First-principles data

At the r2SCAN+U level, MoYF6 in R-3 shows a conduction-band effective mass parallel to the ab plane of 4.9 m_0 and an electron effective mass along the c axis of 9.0 m_0. At the HSE level, InCuTeS in I2_12_12_1 shows a calculated bandgap energy of 0.92 eV. According to r²SCAN, Al2In4Sr3 in Cm has a spin polarization of the current (negative for minority spin) of 0.00 %, a lowest intraband plasma frequency over all polarization directions of 2.00 eV, a maximum plasma frequency over all directions of 3.05 eV, a ρ_0λ of 42.5 10⁻¹⁶ Ω m², a resistivity–mean free path product along the most favorable axis of 32.3 10⁻¹⁶ Ω m² and a worst-axis ρλ product of 65.0 10⁻¹⁶ Ω m². At the r²SCAN level, AgPd2Nb in P4/mmm shows a spectral extent of optical hyperbolicity of 0.00 eV and a ⟨ε_2^inter⟩ (800–2500 nm) of 37. At the r²SCAN level, MgTi2Pd3 in P4/mmm shows an average spin moment m_s per Ti site including the moments it induces of 0.80 Bohr magnetons. At the r²SCAN level, NbBaSbO6 in P-31c shows a conduction-band effective mass parallel to the ab plane of 0.63 m_0. According to r²SCAN, AlNi3YB in P6/mmm has a formation energy from the elements of -0.60 eV atom⁻¹. At the r2SCAN+U level, PdPuO4 in P21/c shows a volume per atom of 13.4 Å^3/atom.